First-principles data

With r2SCAN+rVV10, we obtain for monoclinic SnPdFeGeS4 (P21/c, no. 14) a unit cell volume (64 atoms) of 1137 Å³. With PET-MAD-S 1.6 (machine-learned potential), we obtain for monoclinic AgIrTe4 (P21/c, no. 14) a unit cell volume (12 atoms) of 310.7 Å³. Calculations on Rb6PtAu5SnSb3 (Pm) with r2SCAN+rVV10 yield a unit cell volume (16 atoms) of 518.7 Å³ and a volume per atom of 32.42 Å³. Calculations on orthorhombic BaH2 (Pnma, no. 62) with GGA-PBEsol yield a unit cell volume (12 atoms) of 211.4 Å³. With PET-OMAD-S (machine-learned potential), we obtain for trigonal WTi2 (P-3m1, no. 164) a unit cell volume (3 atoms) of 47.42 Å³. With GGA-PBEsol, we obtain for rhombohedral Sn5SiN8 (R-3m, no. 166) a unit cell volume (hexagonal axes) of 518.5 Å³ and a number of formula units Z of 3. Calculations on trigonal Mg4CaSrN4 (P-3m1, no. 164) with HSE yield a unit cell volume of 136.4 Å³ and a number of atoms in the cell of 10. With PBE+D3(BJ), we obtain for trigonal ReMoS2Se2 (P3m1, no. 156) a unit cell volume of 220.7 Å³, a number of atoms in the cell of 12 and a volume per atom of 18.39 Å³. With r²SCAN, we obtain for monoclinic Cd4Se3Te (Pm, no. 6) a unit cell volume of 243.1 Å³ and a number of formula units Z of 1. With SevenNet-l3i5 (machine-learned potential), we obtain for orthorhombic AgNbZrLi (Pmm2, no. 25) a unit cell volume of 147.5 Å³, a number of formula units Z of 2 and a volume per atom of 18.44 Å³. With r²SCAN, we obtain for orthorhombic La2Ca3C10 (Immm, no. 71) a unit cell volume (Z = 2) of 491.4 Å³. With GGA-PBEsol, we obtain for monoclinic ordered ZnSe0.25Te0.75 (Pm, no. 6) a unit cell volume of 211.7 Å³ and a number of atoms in the cell of 8. Calculations on tetragonal GeBiSbSe4 (I-4m2, no. 119) with GGA-PBEsol yield a unit cell volume of 364.7 Å³, a number of formula units Z of 2 and a volume per atom of 26.05 Å³. Calculations on monoclinic PdNb2Se5 (C2/m, no. 12) with r²SCAN yield a unit cell volume (32 atoms) of 697.3 Å³. Calculations on Na2TaNbO6 (P4/mmm) with GGA-PBE yield a unit cell volume (10 atoms) of 125.7 Å³. With HISS, we obtain for In2AlNAs2 (I-4m2) a unit cell volume (Z = 2) of 255.3 Å³.